First-principles data

- Y2NO (R-3m, #166), point defect Cl(N), 1 of 7 replaced: HSEsol electronic density of states near the Fermi level (within about 0.4 eV) 0.210 states/eV per atom
- Ta4Al3 (P6/mmm, #191), point defect W(Ta) (8-fold site), 1 of 16 replaced: r2SCAN+D3(BJ)+SOC electronic density of states near the Fermi level (within about 0.4 eV) 0.697 states/eV per atom
- BaRh3Ge2 (Imma, #74): PBEsol electronic density of states near the Fermi level (within about 0.4 eV) 0.404 states/eV per atom
- TaTi2SnSe8 (P3m1), neutral Se vacancy (site 2 of 8), 36-atom cell: rev-vdW-DF2 electronic density of states near the Fermi level (within about 0.4 eV) 0.399 states/eV per atom
- Zr4ZnGa (I422, #97): r²SCAN electronic density of states near the Fermi level (within about 0.4 eV) 0.893 states/eV per atom
- TiTaCu (P4/nmm, #129): r²SCAN electronic density of states near the Fermi level (within about 0.4 eV) 0.896 states/eV per atom
- β1-Cu3Al, point defect Zn(Cu) (next to 8 Cu), 1 of 24 replaced: r2SCAN+SOC (remark: doubtful: the k-mesh, or the interpolation on it, may be too coarse) electronic density of states near the Fermi level (within about 0.4 eV) 0.263 states/eV per atom
- Zr4Ta2BiSb (P4/mmm), 1 + 1 superlattice: OFR2 electronic density of states near the Fermi level (within about 0.4 eV) 0.663 states/eV per atom
- KFeO3 (Pm-3m, #221), magnetic moments in a 120° spiral: r²SCAN electronic density of states near the Fermi level (within about 0.4 eV) 0.602 states/eV per atom, largest on-site spin moment 2.597 Bohr magnetons, total energy with respect to the ferromagnetically initialised state 386.2 meV per Fe atom
- La2Ru2Zn (C2/m), neutral La-on-Ru antisite, 30-atom cell: r²SCAN electronic density of states near the Fermi level (within about 0.4 eV) 0.683 states/eV per atom
- YMn2Al5 (I4/mmm, #139): HSE12s electronic density of states near the Fermi level (within about 0.4 eV) 0.320 states/eV per atom, near-EF spin polarization -33.85 %, largest on-site spin moment 4.076 Bohr magnetons
- D022 niobium trialuminide, point defect Na(Al) (site 2 of 2), doped with 3.7% sodium: r2SCAN-L electronic density of states near the Fermi level (within about 0.4 eV) 0.289 states/eV per atom